* Ba2 Ca1 O12 Pb1 Ti4 in Fmm2: DFT (PBEsol) volume 12 A^3/atom
* Pb5Se2Te3 in Immm, (100) surface, 8.9 Å film: CHGNet 0.3.0 (machine-learned potential) (remark: doubtful: the cells may differ in a second way, such as a distortion that only some of them made, so their differences needn't come from the stated change) surface energy per unit area 0.2 J/m²
* BaLaReN4 in P21/m: r2SCAN meta-GGA electron effective mass m* 1.20 m0
* Hf1 Ni4 Sb4 Ti2 in I-42m, conduction electrons: r2SCAN with spin–orbit coupling (remark: The undoped crystal's own electrons and holes change the coefficient by 10 μV/K or more up to 10¹⁸ per cm³ at 600 K and up to 10¹⁹ at 900 K, and the second set's often at heavier doping and lower temperature too. Those values hang on the gap, and on giving electrons and holes the same relaxation time. HSE06 gives these bands a gap of 0.88 eV) thermopower at 300 K for a doping level of 1e+18 cm⁻³ -598 μV/K, thermopower at 300 K for a doping level of 1e+19 cm⁻³ -401 μV/K, thermopower at 300 K for a doping level of 1e+20 cm⁻³ -212 μV/K, thermopower at 300 K for a doping level of 1e+21 cm⁻³ -67 μV/K
* Pt1 S3 Se3 Sn2 in P3m1, -1.2% uniaxial strain along [0001]: HSE06+D3(BJ) volume 21 A^3/atom
* F5 K1 Ni1 in P21/c: Boltzmann equation in r2SCAN relative coherence contribution to the lattice thermal conductivity at 300 K (BTE, r2SCAN) 25.00 %, κL anisotropy (max/min) at 300 K from the r²SCAN phonon BTE 1.91, lattice thermal conductivity along the least conductive direction at 300 K (BTE, r2SCAN) 0.62 W/mK, average phonon linewidth-to-frequency ratio at 300 K from the Boltzmann transport equation with r2SCAN 3.90 %, mean phonon thermal conductivity at 300 K calculated with the r2SCAN functional 0.90 W/mK
* Ag2 Fe1 In1 O4 in P-3m1: r2SCAN+U Ag 4d PDOS per atom integrated over occupied states 9.7, centre of gravity of the occupied Ag 4d states with respect to the top of the valence band -3.03 eV, Fe 3d PDOS per atom integrated over occupied states 5.6, centre of gravity of the occupied Fe 3d states with respect to the top of the valence band -6.40 eV, In 5s PDOS per atom integrated over occupied states 0.5, centre of gravity of the occupied In 5s states with respect to the top of the valence band -5.73 eV
* Mg1 O4 P1 Rb1 in Pnma: HSE06 hybrid DFT calculated lowest direct bandgap 6.00 eV, calculated SOC-corrected band gap 6.00 eV
* Co5 Pd1 Se12 in C2/m: r2SCAN+rVV10 volume 19 A^3/atom
* La3 P5 Ti1 in P63/mcm: r2SCAN meta-GGA shortest Ti–P distance 2.54 angstrom, dNN(P–P) 2.89 angstrom, shortest La–P distance 2.92 angstrom
* Fe1 Ru2 V5 in I4/mmm, +2% uniaxial strain along [001]: r2SCAN meta-GGA average transverse strain -0.512 %
* Ca2 S5 Sb2 in P21/c, point defect S(Sb), site 4e at 0.38 0.66 0.95: r2SCAN+rVV10 with HSE06 band edges spectral width of the emission at T = 300 K (e⁻ capture, initial q = 0) 0.42 eV
* Nb1 S4 Se2 Ta2 in Cm: HSE06 hybrid DFT magnitude of the largest Nb magnetic moment within atomic spheres 0.61 Bohr magnetons, magnitude of the largest Ta magnetic moment within atomic spheres 0.14 Bohr magnetons
* (001)-oriented ordered Zr0.75Ti0.25O2 surface in I-42m, 2 O termination above ZrTi and, on the other side, 2 O termination above 2 Zr: r2SCAN meta-GGA average surface energy of the two slab faces 1.29 J/m², occupied surface-state energy referenced to the valence band top 0.42 eV, mean surface stress (fxx + fyy)/2 (tension positive) 2.7 N/m
* Ca2 Sr1 Te3 in Immm, point defect F(Te), site 4j at 0.5 0 0.17, in the growth that favours it most: r2SCAN+rVV10 with HSE06 band edges (remark: further charges may be stable) E_f(q = +1, EF = E_VBM) -0.72 eV, E_f(q = 0, EF = E_VBM) 1.57 eV
* B1 F5 Mg1 in C2/c: DD-r2SCANH Eg^dir − Eg (DD-r2SCANH) 0.04 eV